According to PBEsol, PbSnSi4Ge6 in #25 (1/1 superlattice) has a calculated bandgap of 0.00 eV. According to r2SCAN, ZrYN2 in #123 has a volume per atom of 13.2 Å³ per atom. According to r²SCAN+rVV10, Mo3Te6Br in #189 has a mass per unit volume of 6.41 g/cm³, an energy above the lowest-energy combination of other phases of 126 meV atom⁻¹, an E_coh of 3.67 eV/atom and a total DOS at the Fermi energy of 0.58 per eV per atom. According to DD-r²SCANH with spin-orbit coupling, SrBeF4 (strontium tetrafluoroberyllate) in #14 has an offset of the lowest direct gap above the band gap computed with DD-r²SCANH of 0.00 eV. At the r2SCAN level, LiAsF4 in #5 shows a shear modulus μ of 5 GPa and a Young's modulus of 13 GPa. According to PBEsol, HfLi2TeO6 in #146 has a fully quasi-harmonic average linear thermal expansivity at room temperature using the PBEsol functional of 11.2 10⁻⁶/K and an absolute ratio of negative- to positive-Grüneisen mode contributions to thermal expansion at room temperature (PBEsol) of 0.0 %. According to HSE06, SnCaLi2 in #186 has a volume per atom of 24.6 Å³ per atom. According to r2SCAN, CsLiZrF6 in P312 has a mass per unit volume of 3.41 g/cm³ and an E_coh of 5.13 eV/atom.